Computed values

compound & space group & case & method & remark & result \\
\hline
ScNiC2 & P4/nmm & - & DFT-r2SCAN & - & ratio of absorption cross-section to particle volume for a small sphere suspended in water at wavelengths of 400 to 700 nm 14 μm²/μm³; ratio of absorption cross-section to particle volume for a small sphere suspended in water at wavelengths of 700 to 1350 nm 7.2 μm²/μm³ \\
Zr3Rh5 & Cmcm & - & DFT-r2SCAN & - & mean Bader effective charge QB of Zr 1.69 e; mean Bader effective charge QB of Rh -1.01 e \\
DyNiSb2 & P4/nmm & - & DFT-r2SCAN & - & minimum Ni–Sb interatomic distance 2.53 angstrom; Sb–Sb nearest-neighbor distance 3.06 angstrom; minimum Dy–Ni interatomic distance 3.12 angstrom \\
LiSrB3S6 & Cc & valence-band holes & HSE06 + spin-orbit coupling & - & largest ratio of power factor to scattering time at 300 K 8.2 ×10¹⁰ W/(m K² s); largest ratio of power factor to scattering time at 600 K 9.2 ×10¹⁰ W/(m K² s); largest ratio of power factor to scattering time at 900 K 9.3 ×10¹⁰ W/(m K² s) \\
CuB3P2S2 & P-4m2 & - & DFT-HSE06 & without LO-TO splitting & maximum zone-center phonon frequency (no LO-TO splitting) 824 cm-1 \\
C24H12I4N2 & P-1 & - & r2SCAN+rVV10 & - & E_hull 388 meV per atom; cohesive energy Ec 5.23 eV per atom; theoretical density 2.52 g/cm^3; formation energy E_f calculated with spin–orbit coupling (SOC) 0.214 eV per atom \\
YMgPd2As2 & P63/mmc & - & DFT-r2SCAN & - & Fermi-level DOS projected onto Y 4d orbitals (per eV per Y atom) 0.26; Fermi-level DOS projected onto Pd 4d orbitals (per eV per Pd atom) 0.17; Fermi-level DOS projected onto As 4s orbitals (per eV per As atom) 0.016; Fermi-level DOS projected onto As 4p orbitals (per eV per As atom) 0.30 \\
NbRuPt2 & P4/mmm & - & DFT-r2SCAN & - & mean atomic volume 15.1 A^3/atom \\
BaRh(PO4)2 & C2/m & - & DFT-r2SCAN & - & percent change in lattice parameter a per 1% change in volume 0.52; axial strain εb (%) at a volume strain of 1% 0.05; per cent change in c-axis length for a unit-cell volume change of 1 per cent 0.39 \\
Ge5Te6 & R-3m & (0001) surface & r2SCAN+D4 & - & γ_surf 0.15 J m-2 \\
poitevinite (CuSO4·H2O) & - & - & r2SCAN+U+rVV10 & - & total magnetic moment per atom 0.00 μB/atom \\
LaPd6Ga4 & P-6m2 & - & DFT-r2SCAN & - & unscreened free-electron (Drude) plasma energy 3.89 eV; lowest bare plasma energy over all polarisations 3.54 eV; lowest plasmon energy 11.96 eV; localised surface plasmon Q factor (−ε1/ε2) for 633 nm light 0.13; solar absorptance of an opaque sample 40 %; visible light transmittance of a 10 nm film 26 % \\
Ba2W2N5 & C2/m & - & DFT-r2SCAN & - & B0 104 GPa \\
NaGeBO3 & P63 & - & DFT-HSE06 & - & calculated direct band gap 4.90 eV; calculated Eg^SOC 4.83 eV; theoretical density 2.41 g/cm^3; E_hull (compound itself excluded from the hull) 59 meV per atom \\
Mo3Si–Ge (111) interface & - & - & DFT-r2SCAN & - & interfacial energy γ 1.57 J m-2 \\
AsSe2 & C2 & interstitial H, in the growth that favours it most & r2SCAN+rVV10 with HSE06 band edges & - & midgap formation energy 1.27 eV \\
Tl2MnFeCl6 & C2/m & - & r2SCAN+U+rVV10 & - & effective density of states for holes at T = 300 K 3.8e+20 cm^-3; separation of the two highest valence bands in the VBM spin channel 0.49 eV; separation of the valence-band edges of the two spin channels 0.81 eV \\
Mn8Si & I4/mmm & - & optB88-vdW & - & density of states within about 0.4 eV of the Fermi energy 1.278 states/eV per atom \\
ScNi5Al4 & P4/mmm & - & DFT (LDA) & - & density of states within about 0.2 eV of the Fermi energy 0.508 states/eV per atom \\
Zr3Ta2AlC2 & P3m1 & - & SevenNet-0 (machine-learned potential) & without LO-TO splitting & maximum zone-center phonon frequency (no LO-TO splitting) 550 cm-1 \\
MgCd3S4 & P-43m & - & DD-r2SCANH & - & calculated smallest direct gap 3.325 eV \\
CuAl (001) on Au (100) & - & - & r2SCAN+rVV10 & - & work of separation 3.23 J m-2; minimum atom–atom distance between film and substrate 2.53 angstrom; CPD -1.15 eV \\
RbY5Po8 & C2/m & - & r2SCAN+rVV10 & - & mean atomic volume 38.6 A^3/atom \\
Cs2O2 & Immm & cesium-site vacancy, in the growth that favours it most & r2SCAN+rVV10 with HSE06 band edges & further charges may be stable & formation energy at the VBM for charge state 0 0.75 eV; formation energy at the VBM for charge state -1 2.03 eV \\
PuHCl4 & P-1 & - & r2SCAN+rVV10 & - & minimum H–Cl interatomic distance 1.32 angstrom; minimum Pu–Cl interatomic distance 2.69 angstrom \\
Sb4Se3Te3 & Cm & arsenic substituting for tellurium (site 2 of 3), 1 in 9 & rVV10 & - & lattice parameter a 7.356 angstrom; lattice parameter b 4.227 angstrom; c-axis length 19.80 angstrom; ⟨d⟩ from the doped site to its 3 NNs 2.788 angstrom; ΔV_atom/V_atom -1.474 % \\
SrBiNbO5 & P4/mmm & - & DFT-r2SCAN & - & calculated direct band gap 1.98 eV \\
Rb2U2ZrS6 & C2/m & - & r2SCAN+rVV10 & - & magnitude of the Zr quadrupole coupling constant 2.72 MHz; highest NQR transition frequency for Zr 0.741 MHz \\
TbFe2Al10 & Cmcm & - & DFT-r2SCAN & - & mean Bader effective charge QB of Tb 1.40 e; mean Bader effective charge QB of Fe -3.64 e; mean Bader effective charge QB of Al 0.59 e \\
Ag4CdSi2S7 & Cc & strontium substituting for silver, site 4a at 0 0.1 0 & r2SCAN with HSE06 band edges & - & trap level Et − Ev (+1/−1) 2.12 eV; trap depth Ec − Et (+1/−1) 0.26 eV \\
RbEu(SeO4)2 & C2/m & - & DFT-r2SCAN & - & B/G ratio 1.62; speed of sound (longitudinal) 2.91 km s⁻¹; shear wave velocity 1.69 km s⁻¹; mean sound velocity vm 1.88 km s⁻¹; TD 211 K; κ_min 0.50 W/m-K \\
Sr(ScxTb1−x)2S4 (x = 0.25) & Pnma & disordered solid solution & DFT-HSE06 & 4f levels left out & calculated VBM–CBM gap 2.58 eV \\